| formula | space group | theory | result |
|---|---|---|---|
| Ir4Ti3Ba2O18 | P21/c, #14 | DFT (r2SCAN) | cell volume 653.4 Å³; number of formula units Z 2; volume per atom 12.10 Å³ |
| W8Co | I4/mmm | DFT-PBEsol | unit cell volume 274.4 Å³; number of formula units Z 2; volume per atom 15.24 Å³ |